{"compound": "spinel Co3O4(110) covered by hexagonal Sc5Ge3(10-10)", "method": "r2SCAN+rVV10", "shortest nearest-neighbour distance across the interface [angstrom]": 1.98, "interface dipole potential step ΔV [eV]": -2.04}
{"compound": "ordered CdSiP1.5Sb0.5", "space_group": "No. 5", "system": "same cell size and shape as Cd2Si2P3As", "method": "r2SCAN meta-GGA", "remark": "doubtful", "average high-frequency dielectric constant": 10.82, "static refractive index n(0) averaged over directions": 3.289}